Calculated properties

TiZn2Sr4BaN6 (No. 129); hybrid DFT (HSE06); calculated smallest direct gap: 1.60 eV